DFT results

Q: What does r²SCAN give for B-type holmium oxide (300 K)?
A: The κ$_{L}$ along a in a single 100 nm grain is 2.7 W/mK, the lattice thermal conductivity along the b axis within a single 100 nm grain is 3.7 W/mK and the lattice thermal conductivity along the c axis within a single 100 nm grain is 2.6 W/mK.

Q: What does r²SCAN give for 2-manganese tetraphosphide (300 K)?
A: The κ$_{L}$ along a in a single 100 nm grain is 30 W/mK, the lattice thermal conductivity along the b axis within a single 100 nm grain is 26 W/mK and the lattice thermal conductivity along the c axis within a single 100 nm grain is 28 W/mK.

Q: What does r²SCAN give for cobalt thiogallate [I$\bar{4}$2m] (300 K)?
A: The κ$_{L}$ along a in a single 100 nm grain is 8.6 W/mK, the lattice thermal conductivity along the b axis within a single 100 nm grain is 8.6 W/mK and the lattice thermal conductivity along the c axis within a single 100 nm grain is 6.5 W/mK.

Q: What does r2SCAN+U give for AgNi2TeO6 [P1] (at 600 K)?
A: The κ$_{L}$ along a in a single 100 nm grain is 2.5 W/mK, the lattice thermal conductivity along the b axis within a single 100 nm grain is 2.2 W/mK and the lattice thermal conductivity along the c axis within a single 100 nm grain is 2.2 W/mK.

Task: estimate the r2SCAN+U result for Ag1 Co1 O4 Pd1 [Imma] (300 K).
Answer: κ$_{L}$ along a in a single 100 nm grain 6.7 W/mK, lattice thermal conductivity along the b axis within a single 100 nm grain 7.6 W/mK and lattice thermal conductivity along the c axis within a single 100 nm grain 5.3 W/mK

Task: estimate the r2SCAN+rVV10 result for Ba3 S2 Se1 [P$\bar{3}$m1] (300 K).
Answer: κ$_{L}$ along a in a single 100 nm grain 3.2 W/mK, lattice thermal conductivity along the b axis within a single 100 nm grain 3.2 W/mK and lattice thermal conductivity along the c axis within a single 100 nm grain 2.9 W/mK

Task: estimate the r²SCAN result for La2 O4 Si1 Te1 [Pbcm] (600 K).
Answer: κ$_{L}$ along a in a single 100 nm grain 1.3 W/mK, lattice thermal conductivity along the b axis within a single 100 nm grain 1.4 W/mK and lattice thermal conductivity along the c axis within a single 100 nm grain 1.1 W/mK

Task: estimate the r2SCAN+U result for cobalt pyrophosphate [P2$_{1}$/c] (300 K).
Answer: κ$_{L}$ along a in a single 100 nm grain 1.5 W/mK, lattice thermal conductivity along the b axis within a single 100 nm grain 1.6 W/mK and lattice thermal conductivity along the c axis within a single 100 nm grain 1.4 W/mK